Pd3Bi2 (space group Ibam) by r2SCAN => energy above the ground-state hull 17 meV/atom, cohesive energy 3.63 eV atom⁻¹, DOS at the Fermi level 0.35 per eV per atom, bare Sommerfeld coefficient 4.20 mJ/(mol K²), mass density 11.87 g/cm^3, E_form (SOC) -0.206 eV atom⁻¹
CaBa14Na17N6 (space group No. 2) by r2SCAN => energy above the ground-state hull 0.0 meV/atom, cohesive energy 2.38 eV atom⁻¹, DOS at the Fermi level 0.40 per eV per atom, bare Sommerfeld coefficient 36.1 mJ/(mol K²), mass density 2.58 g/cm^3
NiMoTi2 (space group No. 225) by PBEsol => lowest zone-center optical phonon frequency (negative if imaginary) 207.8 1/cm, linear CTE α_avg (300 K) 8.035 ppm/K, Grüneisen γ(300 K) 1.598, constant-pressure heat capacity (Cp) at room temperature 94.52 J/(mol K), S_298.15 111.24 J/(mol K)
PuMn2Ba2N6 (space group No. 166) by r2SCAN => energy above the ground-state hull 67 meV/atom, cohesive energy 4.72 eV atom⁻¹, DOS at the Fermi level 0.12 per eV per atom, bare Sommerfeld coefficient 3.1 mJ/(mol K²), mass density 6.71 g/cm^3, E_form (SOC) -0.874 eV atom⁻¹
Mg2P2Se6 (space group No. 12) by r²SCAN+rVV10 => CV,m at 50 K 71 J/(mol K), CV,m at 100 K 143 J/(mol K), CV,m at 200 K 203 J/(mol K), CV,m at 298 K 225 J/(mol K), CV,m at 600 K 243 J/(mol K), CV,m at 1000 K 247 J/(mol K)
Ni3In7 with 2 of 6 Ni atoms replaced by Zn by r2SCAN => volumetric change from elements to compound -6.48 %, enthalpy of formation from the elements -0.0924 eV/atom, energy relative to the lowest-energy decomposition products 0.038 eV/atom
BiTi4Sb (space group No. 65) by r2SCAN => energy above the ground-state hull 66 meV/atom, cohesive energy 4.26 eV atom⁻¹, DOS at the Fermi level 0.66 per eV per atom, bare Sommerfeld coefficient 9.30 mJ/(mol K²), mass density 7.70 g/cm^3, E_form (SOC) -0.315 eV atom⁻¹
Ru13Ir3 (space group P4/mmm), on the lattice of Fe13Ir3 by PBEsol+DMFT => linear specific heat coefficient γ 65.81 mJ/(mol K²)
L12 Co3Ti, -1.5% isotropic strain within the (001) plane by PBEsol+DMFT => linear specific heat coefficient γ 22.872 mJ/(mol K²)
SnRh3La6 (space group No. 11) by r2SCAN => energy above the ground-state hull 48 meV/atom, cohesive energy 5.03 eV atom⁻¹, DOS at the Fermi level 0.74 per eV per atom, bare Sommerfeld coefficient 17.4 mJ/(mol K²), mass density 6.89 g/cm^3, E_form (SOC) -0.709 eV atom⁻¹
Ta3N5 (space group No. 63) by r²SCAN, harmonic, at constant volume => r2SCAN harmonic phonon heat capacity at 298 K 143.2 J/(mol K)
Pt4Co (space group No. 166) by r2SCAN => energy above the ground-state hull 54 meV/atom, cohesive energy 5.55 eV atom⁻¹, DOS at the Fermi level 1.14 per eV per atom, bare Sommerfeld coefficient 13.50 mJ/(mol K²), mass density 19.09 g/cm^3, E_form (SOC) -0.047 eV atom⁻¹
double perovskite MgBa2TeO6 by PBEsol => lowest zone-center optical phonon frequency (negative if imaginary) 122.7 1/cm, one-third of the trace of the high-frequency dielectric tensor 4.097, linear CTE α_avg (300 K) 11.56 ppm/K, Grüneisen γ(300 K) 1.737, constant-pressure heat capacity (Cp) at room temperature 204.1 J/(mol K), S_298.15 217.3 J/(mol K)
Zr6C4Sb (space group Cmcm) by r2SCAN => energy above the ground-state hull 10 meV/atom, cohesive energy 7.05 eV atom⁻¹, DOS at the Fermi level 0.19 per eV per atom, bare Sommerfeld coefficient 4.8 mJ/(mol K²), mass density 6.86 g/cm^3, E_form (SOC) -0.947 eV atom⁻¹
Cs2Ti(IO3)6 (space group R-3) by r2SCAN => CV,m at 50 K 159 J/(mol K), CV,m at 100 K 297 J/(mol K), CV,m at 200 K 448 J/(mol K), CV,m at 298 K 529 J/(mol K), CV,m at 600 K 624 J/(mol K), CV,m at 1000 K 653 J/(mol K)
Ca2PdGa3 (space group Fmmm) by r2SCAN => energy above the ground-state hull 56 meV/atom, cohesive energy 3.44 eV atom⁻¹, DOS at the Fermi level 0.45 per eV per atom, bare Sommerfeld coefficient 6.36 mJ/(mol K²), mass density 5.19 g/cm^3
Sn2Ni2Sr (space group No. 70) by r2SCAN => energy above the ground-state hull 37 meV/atom, cohesive energy 3.91 eV atom⁻¹, DOS at the Fermi level 0.60 per eV per atom, bare Sommerfeld coefficient 7.15 mJ/(mol K²), mass density 6.76 g/cm^3, E_form (SOC) -0.389 eV atom⁻¹
Au4Tm (space group No. 87) by r2SCAN (remark: 4f levels left out) => energy above the ground-state hull 0.0 meV/atom, DOS at the Fermi level 0.28 per eV per atom, bare Sommerfeld coefficient 3.25 mJ/(mol K²), mass density 17.06 g/cm^3, E_form (SOC) -0.655 eV atom⁻¹
amorphous La56Al44 oxynitride with 30% N by r²SCAN+rVV10 (remark: a learned potential made the glass) => vibrational entropy at room temperature 2.57 k_B per atom, E_ZPE 66.7 meV/atom
NbTe3 (space group No. 63), 2D sheet, 1L by PBEsol+DMFT => linear specific heat coefficient γ 5.488 mJ/(mol K²)
Hf2VSSe5 (space group P3m1) by PBEsol+DMFT => linear specific heat coefficient γ 32.472 mJ/(mol K²)
SnCr2MgSe6 (space group No. 146) by r2SCAN => CV,m at 50 K 71 J/(mol K), CV,m at 100 K 159 J/(mol K), CV,m at 200 K 219 J/(mol K), CV,m at 298 K 235 J/(mol K), CV,m at 600 K 246 J/(mol K), CV,m at 1000 K 248 J/(mol K)
YGaSi2O7 (space group C2) by r2SCAN => linear CTE α_avg (300 K) 3.782 ppm/K, Grüneisen γ(300 K) 0.726, constant-pressure heat capacity (Cp) at room temperature 183.8 J/(mol K), S_298.15 169.9 J/(mol K)
Sr3Si2B6O16 (space group No. 2) by r2SCAN => CV,m at 50 K 51 J/(mol K), CV,m at 100 K 143 J/(mol K), CV,m at 200 K 281 J/(mol K), CV,m at 298 K 386 J/(mol K), CV,m at 600 K 556 J/(mol K), CV,m at 1000 K 624 J/(mol K)